Crystal & Space group & Method & Remark & Result \\
\hline
HfInZn & I4mm, #107 & DFT-LDA & - & cell volume 109.1 Å³; number of formula units Z 2 \\
ZrAuGa & P63mc & DFT (PBEsol) & - & cell volume (6 atoms) 108.6 Å³ \\
AlMg3Sn2 & Cmmm, #65 & r2SCAN meta-GGA & - & cell volume 261.1 Å³; number of formula units Z 2 \\
Cd5SSe4 & I-4m2, #119 & WC & - & cell volume 559.1 Å³; number of formula units Z 2 \\
MoTa3 & Cmcm, #63 & MACE-MPA-0 (machine-learned potential) & - & cell volume 280.5 Å³; number of formula units Z 4 \\
Si (silicon) & - & Tersoff (force field) & - & cell volume 160.3 Å³; number of atoms in the cell 8 \\
Cs2HfSe3 & Cmcm, #63 & DFT (PBEsol) & - & cell volume 861.9 Å³; number of formula units Z 4; volume per atom 35.91 Å³ \\
HfTiO4 (hafnium titanate) & Pmn2_1, #31 & SevenNet-l3i5 (machine-learned potential) & - & cell volume (12 atoms) 227.5 Å³; volume per atom 18.96 Å³ \\
Rb10Cd3O8 & Cm & r2SCAN meta-GGA & - & cell volume 933.7 Å³; number of atoms in the cell 42 \\
La3AgSiS7 & P63 & r2SCAN meta-GGA & - & cell volume (24 atoms) 553.7 Å³; volume per atom 23.07 Å³ \\
Li3MgO5P & Pna2_1, #33 & r2SCAN meta-GGA & - & cell volume 410.0 Å³; number of atoms in the cell 40; volume per atom 10.25 Å³ \\
Al2NPZr6 & C2/m, #12 & DFT (PBEsol) & - & cell volume 370.8 Å³; number of formula units Z 2; volume per atom 18.54 Å³ \\
Ca3PdCu & R3 & r2SCAN meta-GGA & - & cell volume (hexagonal axes, Z = 9) 1187 Å³; volume per atom 26.37 Å³ \\
HgI (mercury(I) iodide) & Fm-3m, #225 & r2SCAN+D3(BJ) & doubtful & cell volume (8 atoms) 265.5 Å³ \\
PbSb2O6 (lead metaantimonate) & R-3m, #166 & DFT (PBE) & - & cell volume (hexagonal axes) 1093 Å³; number of formula units Z 9 \\
GaGe2La2 & C2/m, #12 & r2SCAN+rVV10 & - & cell volume (Z = 4) 499.2 Å³ \\
rutile vanadium dioxide & - & DFT (PBEsol) & - & cell volume 57.83 Å³; number of formula units Z 2 \\
CoSnO3 & R-3 & PET-OMat-S (machine-learned potential) & not the ground state & cell volume (hexagonal axes, Z = 6) 353.9 Å³ \\
C4CdN8Sr3 & R-3m, #166 & PET-OMAD-S (machine-learned potential) & - & cell volume (hexagonal axes) 756.7 Å³; number of formula units Z 3 \\
Mn3CuAu2Sn2 & Amm2 & vdW-DF-C09 & - & cell volume (Z = 2) 257.0 Å³; volume per atom 16.06 Å³ \\
ZnTe (zinc telluride) & P6_3mc, #186 & Stillinger-Weber (force field) & - & cell volume 227.1 Å³; number of atoms in the cell 8; volume per atom 28.39 Å³ \\
I8Sn3Tl2 & C2/m, #12 & r2SCAN+rVV10 & - & cell volume (26 atoms) 1141 Å³ \\
kesterite Cu2ZnSiS4 & I-4 & DFT (PBEsol) & - & cell volume 282.8 Å³; number of formula units Z 2 \\
BN2Sb & R3m, #160 & MACE-MPA-0 (machine-learned potential) & - & cell volume (hexagonal axes, Z = 3) 129.4 Å³ \\